r²SCAN gives ZrNiSb [Pnma] an atomic volume of 17.8 Å3/atom.
HSE predicts that gadolinium oxytelluride [I4/mmm] has a calculated bandgap energy of 2.00 eV.
r²SCAN predicts that Ca3Zn9In2 [Immm] (remark: metallic, and in good metals electrons carry most of the heat) has a bulk-to-shear modulus ratio of 1.94, a longitudinal acoustic velocity of 4.17 km/s, a shear sound velocity of 2.31 km/s, an average elastic wave velocity vm of 2.57 km/s, a T_Debye of 284 K and a minimum lattice thermal conductivity κ_min of 0.68 W/(m K).
r2SCAN+rVV10 with HSE06 band edges predicts that the interface between Hf(0001) and cubic perovskite-type KMgF3(110) has an n-SBH of 2.65 eV.
r²SCAN gives the (100) surface of FeSi64 [P-43m] (ending in 7 Si (out of 8 Si) over FeSi8) an electron work function of 4.71 eV.
r²SCAN gives Ca2RhSi2 [C2/m] a L* of 73, an a* of 0.00, a b* (CIELAB color) of 1 and a C* (CIELAB color) of 1.
r²SCAN gives Na3Mg2OsO6 [C2/m] a cohesive energy Ec including the spin-orbit interaction of 4.71 eV atom⁻¹.
r²SCAN gives Mg4IrAg2 [R-3m] an interband contribution to ε2 at 3 eV of 7.4 and an interband contribution to ε2 at 5 eV of 3.1.
r²SCAN gives Ca8Mg2Ag [C2/m] a shortest Ca–Ag bond length of 3.02 Å and a shortest Ca–Mg bond length of 3.34 Å.
r2SCAN with HSE06 band edges gives a V_O center in Lu2Ti4O11 [C2/c] (frac. coords [0.13, 0.2, 0.95], Wyckoff symbol 8f) (remark: further charges may be stable) a (2+/+) CTL above the VBM of 3.60 eV, a (2+/+) CTL below the CBM of 1.21 eV, a (+/0) CTL above the VBM of 3.85 eV and a (+/0) CTL below the CBM of 0.95 eV.
HSE gives the Si 2p3/2 level in β-YPS a BE relative to the VBM of 98.36 eV.
r2SCAN+rVV10 predicts that r-BN [R3m] (at 300 K) has a third-order anharmonic force in classically sampled thermal configurations as a percent of the harmonic force of 9, a percentage of the inverse lifetime of heat-carrying phonons due to four-phonon collisions of 8 and a Wigner coherence term as a percentage of total κL of 0.00.
r²SCAN predicts that Co2SbTe [P-6m2] has a magnetic moment per atom of 0.67 μ_B/atom.
r²SCAN gives Pd6CuSn [P4/mmm] a reflectance at a wavelength of 450 nm of 56 %, a reflectance at a wavelength of 550 nm of 62 %, a reflectance at a wavelength of 633 nm of 62 % and a reflectance at a wavelength of 650 nm of 63 %.
r²SCAN gives K3La(AsO4)2 [P21] a r²SCAN bandgap excluding SOC of 4.90 eV.
r²SCAN gives CaZrTeO6 [P-31c] a modulus of the oxygen nuclear quadrupole coupling e²Qq/h of 6.17 MHz and a maximum oxygen nuclear quadrupole resonance (NQR) frequency of 1.83 MHz.
HSE06 + spin-orbit coupling predicts that holes in Sb2O2(SO4) [P21212] has a Seebeck coefficient at 300 K and a carrier concentration of 1e+18 cm⁻³ of 694 μV K⁻¹, a Seebeck coefficient at 300 K and a carrier concentration of 1e+19 cm⁻³ of 496 μV K⁻¹, a Seebeck coefficient at 300 K and a carrier concentration of 1e+20 cm⁻³ of 302 μV K⁻¹ and a Seebeck coefficient at 300 K and a carrier concentration of 1e+21 cm⁻³ of 119 μV K⁻¹.
r2SCAN+rVV10 predicts that EuMnBi2 [I4/mmm] has a bismuth 6s band centre (filled states only, Fermi level at zero) of -11.02 eV, a Bi 6p orbital occupancy per atom of 3.6 and a bismuth 6p band centre (filled states only, Fermi level at zero) of -2.59 eV.
r2SCAN+rVV10 gives Ta4BTe8 [Pbam] a dip position in the reflection spectrum of 650 nm and a reflectance at the dip minimum of 37 %.
HSE06 + spin-orbit coupling predicts that electron transport in 3C-gallium monophosphide has a Seebeck coefficient at 600 K and a carrier concentration of 1e+18 cm⁻³ of -615 μV K⁻¹, a Seebeck coefficient at 600 K and a carrier concentration of 1e+19 cm⁻³ of -417 μV K⁻¹, a Seebeck coefficient at 600 K and a carrier concentration of 1e+20 cm⁻³ of -226 μV K⁻¹ and a Seebeck coefficient at 600 K and a carrier concentration of 1e+21 cm⁻³ of -95 μV K⁻¹.
WC predicts that NbW2Pd3 [P4/mmm] has a near-Fermi-level density of states (DOS, window half-width ≈ 0.2 eV) of 0.683 states/eV per atom.
PET-OMat-S (machine-learned potential) predicts that MoPt2 [Immm] (-0.5% [100] uniaxial strain) (remark: without LO-TO splitting) has a highest optical phonon frequency at Γ of 177 1/cm.
r2SCAN+U and PBEsol+U gives Ba3TiMo2O9 [C2] a max. polar LO freq. of 735 1/cm.
r²SCAN gives NiRh2Pt6 [C2/m] an atomic volume of 14.7 Å3/atom.